DFT results

AuCuSn [Imm2] | DFT-HSE06 | cell volume V: 115.3 Å³ | number of formula units Z: 2
Ca8Zn3Ag [P422] | DFT-PBEsol | cell volume V (12 atoms): 356.6 Å³
Dy₃CuSiS₇ [P6₃] | DFT-r2SCAN | cell volume V: 479.3 Å³ | number of formula units Z: 2
TaNb₃VN₅ [R3m] | DFT-r2SCAN | cell volume V (hexagonal axes, 30 atoms): 310.3 Å³
TiRh₂Cu [P4/mmm] | DFT-r2SCAN | cell volume V: 53.72 Å³ | number of atoms in the cell: 4
VRu₃H₃ [P3m1] | DFT-r2SCAN | cell volume V: 59.29 Å³ | number of formula units Z: 1 | volume per atom: 8.470 Å³
LaNiF₇ [P2₁] | r2SCAN+U | cell volume V (18 atoms): 253.8 Å³ | volume per atom: 14.10 Å³
NbPt5 [P2/m] | DFT-r2SCAN | cell volume V (6 atoms): 93.37 Å³
SrCuBi [P6̄m2] | MS-PBEl | cell volume V: 85.77 Å³ | number of atoms in the cell: 3
CaRh₃Ga₂ [P6/mmm] | DFT-r2SCAN | cell volume V: 102.5 Å³ | number of formula units Z: 1
NbW₂Mo [P2/m] | AM05 | cell volume V (Z = 1): 63.43 Å³ | volume per atom: 15.86 Å³
La5AgZn2 [Ibam] | DFT-r2SCAN | cell volume V (32 atoms): 964.8 Å³
NiSi₂P₃ [Cc] | BEEF-vdW | cell volume V (Z = 4): 422.3 Å³ | volume per atom: 17.60 Å³
InI [Cmcm] | r2SCAN+rVV10 | cell volume V: 288.0 Å³ | number of formula units Z: 4 | volume per atom: 36.00 Å³
Sc₃MoO₆ [R3̄] | r2SCAN+U | cell volume V (hexagonal axes): 723.6 Å³ | number of formula units Z: 6
Sn₃PtSe₈ [C2/m] | PBE+D3(BJ) | cell volume V: 579.2 Å³ | number of formula units Z: 2